r2SCAN+rVV10 run on tetragonal Cs2SeBr4Cl2 (I4/mmm) finished: electron effective mass m_n* (density of states) = 1.2 m_0, effective density of states at the conduction band edge at room temperature = 3.4e+19 per cm³, spacing of the two lowest CBs = 1.04 eV, effective mass of holes = 1.3 m_0, DOS effective mass m*_DOS (holes) = 2.8 m_0, N_v at room temperature = 1.2e+20 per cm³
r2SCAN+rVV10 run on tetragonal Cs2Sr2SbP (P4mm) finished: electron effective mass m_n* (density of states) = 0.28 m_0, effective density of states at the conduction band edge at room temperature = 3.7e+18 per cm³, spacing of the two lowest CBs = 0.05 eV, effective mass of holes = 1.6 m_0, DOS effective mass m*_DOS (holes) = 2.6 m_0, N_v at room temperature = 1.1e+20 per cm³
DFT (r2SCAN) run on tetragonal ZrOS (P4/nmm) finished: electron effective mass m_n* (density of states) = 0.47 m_0, effective density of states at the conduction band edge at room temperature = 8e+18 per cm³, spacing of the two lowest CBs = 0.77 eV, effective mass of holes = 0.59 m_0, DOS effective mass m*_DOS (holes) = 1.2 m_0, N_v at room temperature = 3.1e+19 per cm³
r2SCAN+rVV10 run on rhombohedral RbCd4P3 (R-3m) finished: electron effective mass m_n* (density of states) = 0.10 m_0, effective density of states at the conduction band edge at room temperature = 8e+17 per cm³, spacing of the two lowest CBs = 0.79 eV, effective mass of holes = 0.47 m_0, DOS effective mass m*_DOS (holes) = 0.96 m_0, N_v at room temperature = 2.3e+19 per cm³
DFT (r2SCAN) run on orthorhombic NaW2O5(AsO4) (P212121) finished: electron effective mass m_n* (density of states) = 2.4 m_0, effective density of states at the conduction band edge at room temperature = 9.2e+19 per cm³, spacing of the two lowest CBs = 0.00 eV, effective mass of holes = 4.9 m_0, DOS effective mass m*_DOS (holes) = 5.4 m_0, N_v at room temperature = 3.1e+20 per cm³
r2SCAN+rVV10 run on triclinic C13H12N2O4S2 (P-1) finished: electron effective mass m_n* (density of states) = 10 m_0, effective density of states at the conduction band edge at room temperature = 8.1e+20 per cm³, spacing of the two lowest CBs = 0.08 eV, effective mass of holes = 3.1 m_0, DOS effective mass m*_DOS (holes) = 4.1 m_0, N_v at room temperature = 2.1e+20 per cm³
DFT (r2SCAN) run on orthorhombic Li7(NH)3(NH2) (Pna21) finished: electron effective mass m_n* (density of states) = 0.54 m_0, effective density of states at the conduction band edge at room temperature = 1e+19 per cm³, spacing of the two lowest CBs = 0.85 eV, effective mass of holes = 3.1 m_0, DOS effective mass m*_DOS (holes) = 3.7 m_0, N_v at room temperature = 1.8e+20 per cm³
DFT (r2SCAN) run on cubic Rb4PbNp3O12 (Im-3m) finished: electron effective mass m_n* (density of states) = 6.0 m_0, effective density of states at the conduction band edge at room temperature = 3.6e+20 per cm³, spacing of the two lowest conduction bands in the spin channel of the CBM = 0.00 eV, DOS effective mass m*_DOS (holes) = 47 m_0, N_v at room temperature = 8.2e+21 per cm³, spacing between the uppermost valence band and the next one of like spin = 0.00 eV